Calculated properties

compound & symmetry & theory & unit cell volume [Å³] & number of formula units Z \\
\hline
Sr2CoWO6 & Fm-3m & PET-OMat-S (machine-learned potential) & 518.0 & 4 \\